{"compound": "tetragonal YPd2Ge2", "space_group": "No. 139", "method": "PBEsol+DMFT", "γ_el [mJ/(mol K²)]": 5.550}
{"compound": "orthorhombic Tm3Pt", "space_group": "No. 62", "method": "r²SCAN", "E_above_hull [meV per atom]": 8, "density of states at the Fermi level [per eV per atom]": 0.94, "Sommerfeld parameter γ from the bare DOS at E_F [mJ/(mol K²)]": 8.88, "ρ_calc [g/cm³]": 11.23, "total magnetic moment without the 4f contribution [μB per formula unit]": 0.40, "heat of formation with spin-orbit effects included [eV per atom]": -0.821}
{"compound": "orthorhombic Sc6IrPd5", "space_group": "No. 65", "method": "r²SCAN", "E_above_hull [meV per atom]": 0.0, "cohesive energy of the solid [eV per atom]": 5.27, "density of states at the Fermi level [per eV per atom]": 0.58, "Sommerfeld parameter γ from the bare DOS at E_F [mJ/(mol K²)]": 16.4, "ρ_calc [g/cm³]": 7.80, "heat of formation with spin-orbit effects included [eV per atom]": -0.947}
{"compound": "anti-Th3P4-type La4Bi3", "method": "PBEsol, harmonic, at constant volume", "PBEsol harmonic phonon heat capacity C_V at 298 K [J/(mol K)]": 172.2}
{"compound": "orthorhombic SrGaO(BO3)", "space_group": "No. 56", "method": "r²SCAN", "phonon contribution to the entropy (T = 50 K) [J/(mol K)]": 11.9, "phonon contribution to the entropy (T = 100 K) [J/(mol K)]": 39.9, "phonon contribution to the entropy (T = 200 K) [J/(mol K)]": 92.4, "phonon contribution to the entropy (T = 298 K) [J/(mol K)]": 135.8, "phonon contribution to the entropy (T = 600 K) [J/(mol K)]": 231.7, "phonon contribution to the entropy (T = 1000 K) [J/(mol K)]": 312.9}
{"compound": "monoclinic Cu2HgGeSeS3", "space_group": "No. 8", "method": "r²SCAN", "phonon contribution to the entropy (T = 50 K) [J/(mol K)]": 46.4, "phonon contribution to the entropy (T = 100 K) [J/(mol K)]": 110.4, "phonon contribution to the entropy (T = 200 K) [J/(mol K)]": 212.8, "phonon contribution to the entropy (T = 298 K) [J/(mol K)]": 284.0, "phonon contribution to the entropy (T = 600 K) [J/(mol K)]": 417.6, "phonon contribution to the entropy (T = 1000 K) [J/(mol K)]": 518.4}
{"compound": "monoclinic Sc4Co4Ga", "space_group": "No. 12", "method": "r²SCAN", "E_above_hull [meV per atom]": 119, "cohesive energy of the solid [eV per atom]": 4.49, "density of states at the Fermi level [per eV per atom]": 0.69, "Sommerfeld parameter γ from the bare DOS at E_F [mJ/(mol K²)]": 14.67, "ρ_calc [g/cm³]": 5.48}
{"compound": "Pt2CuAu", "space_group": "R-3m", "method": "r²SCAN", "E_above_hull [meV per atom]": 33, "cohesive energy of the solid [eV per atom]": 4.75, "density of states at the Fermi level [per eV per atom]": 0.43, "Sommerfeld parameter γ from the bare DOS at E_F [mJ/(mol K²)]": 4.08, "ρ_calc [g/cm³]": 18, "heat of formation with spin-orbit effects included [eV per atom]": -0.079}
{"compound": "tetragonal MoCrIr2", "space_group": "No. 139", "method": "r²SCAN", "E_above_hull [meV per atom]": 60, "cohesive energy of the solid [eV per atom]": 6.08, "density of states at the Fermi level [per eV per atom]": 0.74, "Sommerfeld parameter γ from the bare DOS at E_F [mJ/(mol K²)]": 7.00, "ρ_calc [g/cm³]": 15.62, "heat of formation with spin-orbit effects included [eV per atom]": -0.234}
{"compound": "cubic La4Sb3", "space_group": "No. 220", "method": "r2SCAN+rVV10", "C_v(50 K) [J/(mol K)]": 96.6, "C_v(100 K) [J/(mol K)]": 147.0, "C_v(200 K) [J/(mol K)]": 167.3, "C_v(298 K) [J/(mol K)]": 170.8, "C_v(600 K) [J/(mol K)]": 173.6, "C_v(1000 K) [J/(mol K)]": 174.3}
{"compound": "orthorhombic Ca3Pd3Au", "space_group": "No. 63", "method": "r²SCAN", "E_above_hull [meV per atom]": 44, "cohesive energy of the solid [eV per atom]": 3.85, "density of states at the Fermi level [per eV per atom]": 0.36, "Sommerfeld parameter γ from the bare DOS at E_F [mJ/(mol K²)]": 5.95, "ρ_calc [g/cm³]": 6.78, "heat of formation with spin-orbit effects included [eV per atom]": -0.709}
{"compound": "L10 CoPt", "system": "+1.12% shear strain between [100] and [001]", "method": "PBEsol+DMFT", "γ_el [mJ/(mol K²)]": 45.48}
{"compound": "orthorhombic ordered In0.2Al0.8N", "space_group": "No. 36", "method": "first-order quasi-harmonic phonons in HSE06 (with r2SCAN's k-mesh correction)", "HSE06 direction-averaged linear CTE at 300 K [ppm/K]": 3.1, "average linear CTE (300–1000 K, HSE06) [ppm/K]": 4.8, "HSE06 Grüneisen parameter γ at 300 K": 0.76, "isochoric temperature derivative of pressure at 300 K from the HSE06 hybrid functional [MPa/K]": 1.79, "HSE06 bulk modulus (Reuss average) at 300 K [GPa]": 191.5, "heat capacity at constant pressure at 300 K by HSE06 [J/(mol K)]": 32.0}
{"compound": "rhombohedral Hf2Mn3Co", "space_group": "No. 166", "method": "r²SCAN", "E_above_hull [meV per atom]": 36, "cohesive energy of the solid [eV per atom]": 4.74, "density of states at the Fermi level [per eV per atom]": 0.40, "Sommerfeld parameter γ from the bare DOS at E_F [mJ/(mol K²)]": 5.64, "ρ_calc [g/cm³]": 10.47, "heat of formation with spin-orbit effects included [eV per atom]": -0.219}
{"compound": "trigonal BiCrTeO6", "space_group": "No. 163", "method": "r2SCAN+U", "phonon contribution to the entropy (T = 50 K) [J/(mol K)]": 14.4, "phonon contribution to the entropy (T = 100 K) [J/(mol K)]": 45.9, "phonon contribution to the entropy (T = 200 K) [J/(mol K)]": 112.5, "phonon contribution to the entropy (T = 298 K) [J/(mol K)]": 172.8, "phonon contribution to the entropy (T = 600 K) [J/(mol K)]": 305.1, "phonon contribution to the entropy (T = 1000 K) [J/(mol K)]": 414.0}
{"compound": "nacaphite (Na2Ca(PO4)F)", "method": "r2SCAN, harmonic", "r2SCAN phonon entropy S_ph(298 K) [J/(mol K)]": 181.8, "highest Γ-point phonon frequency without LO-TO splitting (r2SCAN) [1/cm]": 1128, "r2SCAN imaginary soft-mode frequency (most negative value, 0 if none) [1/cm]": 0, "lowest optical phonon frequency ω_opt(Γ) in r2SCAN (< 0 if imaginary) [1/cm]": 52, "r²SCAN mean phonon frequency [1/cm]": 386, "zero-point energy (r2SCAN) [meV per atom]": 71.8}